First-principles data

Within r2SCAN meta-GGA, beta-NaFeO2-type CdGeN₂ is found to have an energy above hull of 0.0 meV/atom, a cohesive energy of 3.74 eV/atom and a density of 6.74 g/cm³.
Within r²SCAN+rVV10, C₁₅H₁₀N₂S [P1̄] is found to have an energy above hull of 227 meV/atom, a cohesive energy of 5.36 eV/atom and a density of 1.44 g/cm³.